Simulation summary

Calculations on europium (Eu) [Im-3m, #229] with optB86b-vdW yield a bulk modulus of 17 GPa. Experimentally, Eu (bcc, Im-3m) has a bulk modulus of 8.3 GPa (300 K).
With r²SCAN, we obtain for Au5Hf [C2/m, #12] a wavelength (dip in reflectance) of 500 nm and a reflectance (dip in reflectance) of 45 %.
With r²SCAN, we obtain for TiV5W4 [P4/mmm, #123] a mean interband ε2 from 800 to 2500 nm of 48.
Calculations on Mg2NNbO5Ti [P1, #1] with HSE yield a theoretical band gap of 4.3 eV.
With r²SCAN, we obtain for MgAlB14 [Imma] a plasma frequency of 2.61 eV, a rms Fermi velocity of 5.27 ×10⁵ m/s, a resistivity times mean free path of 40.7 ×10⁻¹⁶ Ω m², a lowest plasma frequency of 2.01 eV, a highest plasma frequency of 3.32 eV and a resistivity times mean free path along best axis of 25.7 ×10⁻¹⁶ Ω m².
With HSE06 with spin–orbit coupling, we obtain for CB electrons in L12 yttrium trialuminide [Pm-3m, #221] a Seebeck coefficient at 900 K (doping 1e+18 per cm³) of 0 μV/K, a Seebeck coefficient at 900 K (doping 1e+19 per cm³) of 0 μV/K, a Seebeck coefficient at 900 K (doping 1e+20 per cm³) of 0 μV/K and a Seebeck coefficient at 900 K (doping 1e+21 per cm³) of 0 μV/K.
With r²SCAN+rVV10, we obtain for AsISe [P21/c, #14] an electron mass (along b) of 0.37 m_e, an electron mass (at 11° from the normal to the bc plane) of 0.75 m_e and an electron mass (at 11° from c) of 1.3 m_e.
With r²SCAN+rVV10, we obtain for F-43m TiPtGe(110) on Pbcn MgTe2O5(001) a work of separation of 2.21 J/m², a shortest distance across of 1.71 Å and an interface dipole of 0.75 eV.
With r²SCAN, we obtain for Ga substituting for Zn (site 1 of 3) in Mg2Zn5O7 [C2/m] (1 in 15) (remark: doubtful) a substitution energy of 1.1 eV.
With r²SCAN, we obtain for O5Pb3Ti [P21, #4] (evaluated at temperature T = 300 K) a frequency below which heat is carried (50%) of 26 cm-1 and a frequency below which heat is carried (90%) of 248 cm-1.
With r²SCAN, we obtain for O6Sn3W [C2/c, #15] an electronic permittivity of 5.32, a lowest optical vibration at Γ of 21 cm⁻¹, a highest vibration at Γ, with the longitudinal shift of 914 cm⁻¹ and a mean frequency of the polar vibrations of 56 cm⁻¹.
Calculations on Cl6MgSrTl2 [R-3, #148] with GAM yield a volume of 30 Å³/atom.
Calculations on P-4m2 InGaAs2(001) [zincblende (100)] with a F-43m CuBr(100) overlayer, coincidence cell 3 with HSE (remark: not checked against measurements) yield a valence offset (film less substrate) of 0.16 eV and a conduction offset (film less substrate) of 1.75 eV.
Calculations on Ca3B2N4 [Cmce] with HSE yield a theoretical band gap of 3.6 eV.
With r²SCAN with spin–orbit coupling, we obtain for valence-band holes in O8Sn3Ti [Immm, #71] a Seebeck coefficient at 300 K (doping 1e+18 per cm³) of 554 μV/K, a Seebeck coefficient at 300 K (doping 1e+19 per cm³) of 358 μV/K, a Seebeck coefficient at 300 K (doping 1e+20 per cm³) of 173 μV/K and a Seebeck coefficient at 300 K (doping 1e+21 per cm³) of 52 μV/K.
Calculations on CsInS2 [C2/c] with evGW@r²SCAN yield a theoretical smallest direct gap of 4.740 eV.
With r²SCAN with HSE06 band edges, we obtain for Ti on Li's site in ferroelectric LiNbO3 [R3c] (remark: further charges may be stable) a zero phonon line (hole capture at charge +2) of 3.91 eV, a relaxation energy (hole capture at charge +2) of 0.69 eV, a mean phonon energy (hole capture at charge +2) of 80 meV, a lower bound on the Huang Rhys factor (hole capture at charge +2) of 8.7, a classical barrier to nonradiative capture (hole capture at charge +2) of 3.75 eV and an emission peak if radiative (hole capture at charge +2) of 3.22 eV.
Calculations on CrCsF6H2 [C2/c, #15] with r²SCAN+U+rVV10 shifted to the HSE06 gap yield an onset of direct absorption at 1 per μm of 5.62 eV, a theoretical onset above band gap of 0.33 eV, an onset of direct absorption at 10 per μm of 8.42 eV, a direct absorption at 589 nm of 0.00 per μm and an efficiency of an ideal solar cell 0.5 μm thick by direct absorption of 0.0 %.
Calculations on La2RuZn3 [R-3m] with GGA-PBEsol yield a lowest optical phonon at the zone centre (negative if imaginary) of 74.54 cm⁻¹, a resistivity from phonons at 300 K (in the basal plane) of 68.03 μΩ cm, a resistivity from phonons at 300 K (along c) of 103.4 μΩ cm, an electron-phonon coupling constant λ of 1.474 and an electrons' mean free path at 300 K of 1.767 nm.
Calculations on the (110) surface of Mg3Y4Ru2 [P2/m] (13.6 Å film) with HSE (remark: doubtful: it includes the strain energy of another functional's geometry) yield a surface energy of 1.2 J/m2.
Calculations on Co4Ga3Hf [P4/mmm, #123] with r²SCAN yield a theoretical band gap with spin-orbit coupling of 0.00 eV.
Calculations on holes in PbSn3Te4 [Pm-3m] with HSE06 with spin–orbit coupling yield a Seebeck coefficient at 900 K (doping 1e+18 per cm³) of 76 μV/K, a Seebeck coefficient at 900 K (doping 1e+19 per cm³) of 101 μV/K, a Seebeck coefficient at 900 K (doping 1e+20 per cm³) of 183 μV/K and a Seebeck coefficient at 900 K (doping 1e+21 per cm³) of 89 μV/K.
With AM05, we obtain for NbNiIrPt [Pmmm] a density of states within about 0.2 eV of the Fermi level of 0.400 states/eV per atom, a mean Fermi velocity of 3.436 10⁵ m/s, a shear modulus (Hill average) of 139.9 GPa, a Young's modulus (Hill average) of 360.9 GPa, a Poisson's ratio (Hill average) of 0.290 and a longitudinal speed of sound in a polycrystal of 5.455 km/s.
With r²SCAN with HSE06 band edges, we obtain for the point defect Zr_i in NZP-type O24P6SrZr4 (remark: further charges may be stable) a transition level above valence band (+1/0) of 5.88 eV and a transition level below conduction band (+1/0) of 0.53 eV.